DFT results

1. AgAuSn2 in P4/mmm: GGA-PBEsol lowest optical phonon at the zone centre (negative if imaginary) 38.76 cm⁻¹
2. Ti$_{2}$V$_{3}$ in Fmmm: GGA-PBEsol volume 14.3 Å³ per atom
3. AuC$_{2}$Ti$_{4}$ in Cmcm: r2SCAN meta-GGA unscreened plasma energy of free electrons 3.12 eV, least unscreened plasma energy over polarisations 1.94 eV, lowest plasmon 15.20 eV, sunlight absorbed by an opaque piece 47 %, daylight through a 10 nm film 29 %, width of hyperbolic range 0.00 eV
4. AgBiCr$_{2}$O$_{8}$ in P-3m1: r2SCAN meta-GGA (remark: has imaginary modes; without LO-TO splitting) highest zone-center phonon 1034 cm⁻¹
5. Mn$_{2}$O$_{4}$Sr$_{2}$Te in Pnma: r2SCAN meta-GGA bulk modulus 72 GPa
6. AuKS$_{5}$ in Ibam: r2SCAN meta-GGA bulk modulus 16 GPa
7. Th3P4-type Hf$_{3}$N$_{4}$, ε_[110] = +3%, uniaxial: r2SCAN meta-GGA lowest optical phonon at the zone centre (negative if imaginary) 85.33 cm⁻¹
8. BaSb$_{2}$Zn in P4/nmm: PET-OMAD-S (machine-learned potential) (remark: without LO-TO splitting) highest zone-center phonon 181 cm⁻¹